## ThV2Al20 (Fd-3m)
r²SCAN results
ε1 at 633 nm: -15
Im(ε) at 633 nm: 25

## HfRh₆Sb (No. 123)
r²SCAN results
ε1 at 633 nm: -3.8
Im(ε) at 633 nm: 36

## Ti3Al5 (P4/mmm)
r²SCAN results
ε1 at 633 nm: -0.02
Im(ε) at 633 nm: 22

## La2Cu3Ga5 (P-4m2)
r²SCAN results
ε1 at 633 nm: 0.17
Im(ε) at 633 nm: 19

## Mg₄RhIrGe₂ (No. 187)
r²SCAN results
ε1 at 633 nm: 2.0
Im(ε) at 633 nm: 16

## ScMgZnAl (No. 47)
r²SCAN results
ε1 at 633 nm: -1.1
Im(ε) at 633 nm: 20

## YHgTl (No. 164)
r²SCAN results
ε1 at 633 nm: 1.1
Im(ε) at 633 nm: 29

## Ti₃ZnO (No. 63)
r²SCAN results
ε1 at 633 nm: 1.9
Im(ε) at 633 nm: 23